We ran DFT-r2SCAN on PdNa2Se2 (No. 36) and found that its largest component of the Pockels tensor is 4.07 pm/V, its max. electro-optic FOM (n³r) is 99.0 pm/V and its largest n³r divided by the dielectric constant along the field is 6.00 pm/V.